Ti₂NH₂ (P3̄m1, trigonal)
functional: r2SCAN
density: 4.63 g/cm³
cohesive energy: 4.90 eV/atom
states at Fermi level: 0.39 per eV per atom